Calculated properties

Compound	Space group	Functional	Result
CrGe₄	Im3̄m, cubic	LDA	volume of the unit cell 171.5 Å³; number of formula units Z 2
ordered CrS₀.₅Se₀.₅	P3m1, trigonal	PW91	cell volume (4 atoms) 90.38 Å³
NiBe₃	Immm, orthorhombic	r2SCAN	volume of the unit cell (8 atoms) 66.56 Å³
KNaGa₂O₄	C2, monoclinic	HSE06	volume of the unit cell 450.9 Å³; number of formula units Z 4; volume per atom 14.09 Å³
V2Co3Ni	Cmmm	PBEsol	volume of the unit cell (Z = 2) 129.6 Å³
PdPtCuZn	P4/mmm, tetragonal	r2SCAN	unit cell volume 108.8 Å³; number of atoms in the cell 8; volume per atom 13.60 Å³
Ga₅Ge₂Bi	Cm, monoclinic	r2SCAN	cell volume 4072 Å³; number of formula units Z 20
ordered Sn₀.₂₅Ge₀.₇₅O₂	Immm, orthorhombic	PBEsol	cell volume V (24 atoms) 243.5 Å³
ordered Ge₀.₅Si₀.₅O₂	C2, monoclinic	rigid-ion Morse (force field)	cell volume V 423.0 Å³; number of atoms in the cell 24; volume per atom 17.62 Å³
HfZr₂Co₃Zn₃In₃	Imm2, orthorhombic	PBEsol	unit cell volume 378.2 Å³; number of formula units Z 2; volume per atom 15.76 Å³
BaPdIn₅	P4/mmm, tetragonal	r2SCAN	cell volume V (Z = 1) 186.0 Å³
BaSrMgIn	F4̄3m, cubic	r²SCAN+D3(BJ)	unit cell volume (Z = 4) 581.3 Å³
HgGe₂Bi₂	P1̄, triclinic	r²SCAN+rVV10	unit cell volume 2338 Å³; number of formula units Z 16
BV2	P-3m1	r2SCAN	conventional cell volume (Z = 1) 34.00 Å³
HfZrTaSe6	R3	rev-vdW-DF2	unit cell volume (hexagonal axes, Z = 3) 639.5 Å³
GeSi2C3	P3m1	r²SCAN-L	unit-cell volume 130.6 Å³; number of atoms in the cell 12